O'3-NaNiO2 in C2/m was studied in r2SCAN+U, where its Λ_50 (r2SCAN+U phonon BTE, 300 K) equals 18.6 nm, its 4-phonon to total scattering rate ratio τ_4ph⁻¹/τ_tot⁻¹ for heat-carrying modes (phonon BTE, r2SCAN+U, 300 K) equals 7.8 % and its relative increase in r²SCAN+U κ_ph at room temperature with isotope scattering switched off equals 1.7 %.
Zr2Te4O11Br2 in P-1 was studied in r2SCAN+rVV10, where its shear modulus of elasticity equals 27.4 GPa, its Young's modulus equals 66.3 GPa, its Poisson coefficient equals 0.21, its density equals 5.16 g/cm³, its B equals 29.8 GPa and its universal anisotropy index A^U equals 2.1.
Within HSE06 with spin-orbit coupling, ordered SnTe0.25S0.75 in R3 is found to have a calculated electronic band gap of 0.8 eV.
potassium calcium vanadium oxide (K3CaV2O8) in C2/m was studied in r2SCAN shifted to the HSE06 gap, where its calculated absorption onset relative to the band gap equals 0.04 eV, its direct absorption onset at α = 10 μm⁻¹ equals 2.74 eV, its direct absorption coefficient at 589 nm equals 0.00 per μm and its ideal PCE at 0.5 μm absorber thickness (direct transitions only) equals 9.8 %.
Within r2SCAN+rVV10 with HSE06 band edges, Re on Mo's site in W2MoSe2S4 in P-6m2 (in the growth that favours it most) is found to have a formation energy (E_F = E_g/2) of 0.32 eV.
intermetallic Pt2CuAl in I4/mmm was studied in PBEsol, where its elastic stiffness constant C13 equals 189.5 GPa, its elastic stiffness constant C33 equals 267.7 GPa, its elastic stiffness constant C44 equals 102.9 GPa, its direction-averaged Drude plasma frequency equals 6.805 eV, its bare in-plane plasma frequency ω_p,ab equals 5.897 eV and its c-axis Drude plasma frequency equals 8.330 eV.
Zr2AgZn16 in R3m was studied in r2SCAN, where its interband contribution to ε_2 at 3 eV equals 28 and its interband contribution to ε_2 at 5 eV equals 6.9.
Co2Ni in I4/mmm was studied in r2SCAN, where its mean formation energy of a set of vacancies equals 1.63 eV.
Within r2SCAN+rVV10, Tl3La2PmS6 in C2/m (remark: 4f levels left out) is found to have a hull distance of 7 meV/atom, a density of 6.01 g/cm³ and a ΔE_f with SOC of -1.688 eV atom⁻¹.
TiP-type HfAs in P6_3/mmc was studied in r2SCAN, where its λ_ep equals 0.26, its proportion of the total e-ph coupling strength λ carried by the three lowest-lying branches equals 21 %, its T_c equals 0.00 K, its anisotropic T_c equals 0.00 K, its phonon-enhanced Sommerfeld coefficient equals 1.8 mJ/(K² mol of formula units) and its density of states at the Fermi level for both spins equals 0.31 per eV per atom.
Within r2SCAN, thallium copper selenide (TlCu2Se2) in I4/mmm is found to have a D(E_F) with spin-orbit interaction of 0.45 per eV per atom.
A15 Ta was studied in r2SCAN, where its lightness in the CIE L*a*b* color space equals 81, its CIE 1976 a* coordinate equals 0.00, its CIE b* equals 5 and its C* equals 5.